At the DFT (PBEsol) level, LuNiZnIn4 (space group P4/mmm) shows a net spin moment of 0.00 Bohr magnetons per atom.
According to r2SCAN+rVV10, Bi2MoO5I2 (space group Amm2) has a net spin moment of 0.00 Bohr magnetons per atom.
At the DFT (PBEsol) level, an ultrathin sheet of SnCrTe3 (on the lattice of GeCrTe3) shows a net spin moment of 0.58 Bohr magnetons per atom.
According to DFT (r2SCAN), ScMgSn (space group No. 139) has a net spin moment of 0.00 Bohr magnetons per atom.